chalcopyrite ZnSnAs2: calculated and measured properties

Entropy at 300 K
- calculated, DFT-PBEsol: 147.4 J/(K mol ZnSnAs2)
- calculated, PET-OMAD-S (machine-learned potential): 148.6 J/(K mol ZnSnAs2)
- expt.: 163.7 J/(mol K) (standard entropy)

Electronic dielectric constant
- calculated, HSE06+D3: 11.6
- calculated, DFT (r2SCAN): 13.7
- calculated, r2SCAN+rVV10 with independent particles and G0W0's gap, on the r2SCAN+rVV10 structure: 12.7
- calculated, r2SCAN+rVV10 with independent particles and HSE06's gap, on the r2SCAN+rVV10 structure: 12.4
- calculated, r2SCAN with independent particles and r2SCAN's gap: 14.34
- calculated, r2SCAN+rVV10 with independent particles and r2SCAN+rVV10's gap, on the r2SCAN+rVV10 structure: 14.1
- calculated, r2SCAN+rVV10 with independent particles and HSE06's gap: 12.41
- calculated, r2SCAN+rVV10 shifted to the HSE06 gap: 12.4
- expt.: 13 (in the basal plane)

Formation energy
- calculated, PBE+D3: -0.126 eV/atom
- calculated, optB86b-vdW: -0.165 eV/atom
- calculated, vdW-DF-cx: -0.139 eV/atom
- calculated, PBEsol+D3(BJ): -0.102 eV/atom
- calculated, DFT (r2SCAN): -0.262 eV/atom
- calculated, r2SCAN+D4: -0.258 eV/atom
- calculated, hybrid DFT (HSE06): -0.269 eV/atom
- calculated, PET-OMAD-S+D3(BJ) (machine-learned potential): -0.095 eV/atom
- calculated, r2SCAN+rVV10, corrected for spin-orbit coupling: -0.247 eV/atom
- calculated, r2SCAN+D3(BJ)+SOC: -0.246 eV/atom
- calculated, DFT-PBEsol: -0.149 eV/atom
- calculated, PBE0: -0.259 eV/atom
- calculated, DFT (LDA): -0.146 eV/atom
- calculated, SevenNet-l3i5 (machine-learned potential): -0.195 eV/atom
- expt.: -58.6 kJ/mol, or -0.152 eV/atom (formation enthalpy)